DFT results

Within r2SCAN+rVV10, In2SbSe5 in Cmmm is found to have a total magnetic moment per formula unit of 0.00 Bohr magnetons.

Fe2VO5 in No. 9 was studied in r2SCAN+U, where its total magnetic moment per formula unit equals 0.00 Bohr magnetons.

Sr6La2Al4O15 in No. 9 was studied in HSE06 hybrid DFT, where its total magnetic moment per formula unit equals 0.00 Bohr magnetons.

Ir3Te4 in R-3m was studied in r2SCAN+rVV10, where its total magnetic moment per formula unit equals 0.00 Bohr magnetons.

2H-LiTaS2 was studied in BEEF-vdW, where its total magnetic moment per formula unit equals 0.00 Bohr magnetons.

Within r2SCAN meta-GGA, K2LiVO4 in No. 12 is found to have a total magnetic moment per formula unit of 0.00 Bohr magnetons.

KFeHgAs in No. 129 was studied in r2SCAN meta-GGA, where its total magnetic moment per formula unit equals 0.00 Bohr magnetons.

Li2GaAlTe4 in No. 82 was studied in HSE06 hybrid DFT, where its total magnetic moment per formula unit equals 0.00 Bohr magnetons.

Within r2SCAN+rVV10, Be2MnTe3 in No. 44 is found to have a total magnetic moment per formula unit of 0.00 Bohr magnetons.

BiTeS4 in C2/m was studied in r2SCAN+rVV10, where its total magnetic moment per formula unit equals 0.00 Bohr magnetons.

Within HSE06 hybrid DFT, Y7Cu16TiO32 in No. 1 (remark: the magnetic order is undecided) is found to have a total magnetic moment per formula unit of 9.00 Bohr magnetons.

W3Te2SeS3 in No. 8 was studied in r2SCAN+D4, where its total magnetic moment per formula unit equals 0.00 Bohr magnetons.